At the r²SCAN+rVV10 level, TeSO4 (C2/c) shows an electron DOS mass mde of 5.5 m0, an effective DOS Nc (T = 300 K) of 3.2e+20 cm^-3, an E_CB2 − E_CB1 of 0.28 eV, a hole effective mass mh* of 2.6 m0, a valence-band density-of-states effective mass of 3.1 m0 and an effective valence band density of states (300 K) of 1.4e+20 cm^-3.